First-principles data

Compound & Space group & System & Theory & Result \\
\hline
beta-SeO$_{2}$ & - & 300 K & r2SCAN+rVV10 & median speed of heat-carrying phonons along the highest-κ direction 2.2 km/s \\
BaGe(AsO$_{4}$)$_{2}$ & #12 & 300 K & r²SCAN & median speed of heat-carrying phonons along the highest-κ direction 2.3 km/s; median phonon lifetime (heat-carrying modes, κ$_{max}$ direction) 1.3 ps \\
LaPS & #62 & 600 K & r²SCAN & median speed of heat-carrying phonons along the highest-κ direction 2.0 km/s; median phonon lifetime (heat-carrying modes, κ$_{max}$ direction) 5.4 ps \\
AuAsO2 & C2 & at 600 K & r2SCAN+rVV10 & median speed of heat-carrying phonons along the highest-κ direction 1.5 km/s; median phonon lifetime (heat-carrying modes, κ$_{max}$ direction) 3.5 ps \\
tetragonal CsZn4P3 & No. 123 & 300 K & r²SCAN & median speed of heat-carrying phonons along the highest-κ direction 1.5 km/s; median phonon lifetime (heat-carrying modes, κ$_{max}$ direction) 7.7 ps \\
BSF & P21/m & at 300 K & r2SCAN+rVV10 & median speed of heat-carrying phonons along the highest-κ direction 4.4 km/s; median phonon lifetime (heat-carrying modes, κ$_{max}$ direction) 2.5 ps \\
VSe$_{5}$ & #63 & 300 K & r2SCAN+rVV10 & median group speed of heat-carrying modes in the direction of poorest heat conduction 1.5 km/s; median relaxation time of heat-carrying phonons along the lowest-κ direction 39 ps \\
Ca$_{2}$BN$_{2}$Cl & #62 & 300 K & r²SCAN & median group speed of heat-carrying modes in the direction of poorest heat conduction 2.1 km/s; median relaxation time of heat-carrying phonons along the lowest-κ direction 7.1 ps \\
KTlO & #12 & 300 K & r2SCAN+rVV10 & median group speed of heat-carrying modes in the direction of poorest heat conduction 1.1 km/s; median relaxation time of heat-carrying phonons along the lowest-κ direction 39 ps \\
ZrSe$_{2}$S & #11 & 300 K & r2SCAN+rVV10 & median group speed of heat-carrying modes in the direction of poorest heat conduction 1.6 km/s; median relaxation time of heat-carrying phonons along the lowest-κ direction 97 ps \\
CuInMo$_{2}$O$_{8}$ & #15 & 600 K & r²SCAN & median speed of heat-carrying phonons along the highest-κ direction 2.0 km/s; median phonon lifetime (heat-carrying modes, κ$_{max}$ direction) 1.9 ps \\
dehydroxylated pyrophyllite (Al$_{2}$Si$_{4}$O$_{11}$) & - & 300 K & r2SCAN+rVV10 & median group velocity v$_{g}$ of the heat carriers 3.9 km/s \\